DFT results

DFT-r2SCAN gives MgSn2F6 [Fdd2] a volume of the conventional unit cell (Z = 8) of 1519 Å³ and a volume per atom of 21.10 Å³.

optPBE-vdW gives InAu [P2_1/m] a unit cell volume of 89.86 Å³ and a number of atoms in the cell of 4.